Computed values

According to DFT-r2SCAN, Am₂O₆Th [P3̄m1, trigonal] has a magnetization of 0.95 T and a degree of spin polarisation at the Fermi energy of 100 %.
At the DFT-r2SCAN level, a neutral selenium-site vacancy (site 1 of 3) in a sheet of Se₃TeZr₂ (36 atoms per supercell, pure elements as reference) shows a ΔEf of 3.2 eV.